Calculated properties

With MS1, we obtain for BaGeN₂ (P4/nmm, No. 129) an enthalpy of formation of -0.3 eV per atom.
Calculations on CrZrSi₄C₆ (Pmm2, No. 25) with PBEsol yield an enthalpy of formation of 0.0 eV per atom.